First-principles data

r2SCAN+SOC gives YMgTl (space group P-62m) (remark: The undoped crystal's own electrons and holes change the coefficient by 10 μV/K or more up to 10²⁰ per cm³ at 300 K, up to 10²⁰ at 600 K and up to 10²¹ at 900 K, and the second set's often at heavier doping and lower temperature too. Those values, of which some even have their sign reversed, hang on the overlap, and on giving electrons and holes the same relaxation time. r2SCAN can close a real gap. HSE06 gives these bands no gap) an intrinsic carrier concentration at 300 K of 1.7e+20 per cm³, an intrinsic carrier concentration at 600 K of 2.3e+20 per cm³ and an intrinsic carrier concentration at 900 K of 3.4e+20 per cm³.
r2SCAN meta-GGA predicts that the Pt6Sn2B (311) surface (space group Fm-3m) has a work function φ of 4.89 eV.
r2SCAN meta-GGA gives MnZnGa (space group Cmcm) a magnitude of e²qQ/h at the Zn site of 2.84 MHz, a highest Zn NQR frequency of 0.843 MHz, an EFG V_zz (Ga) of 1.03 ×10²¹ V/m², a Ga quadrupolar asymmetry parameter η_Q of 0.16, a magnitude of e²qQ/h at the Ga site of 4.26 MHz and a highest Ga NQR frequency of 2.14 MHz.
diffusion Monte Carlo on cohesion (with LDA's fixed nodes, against r2SCAN) predicts that Li6NBr3 (space group P21/c) has a DMC correction to the cohesive energy of 0.07 eV/atom.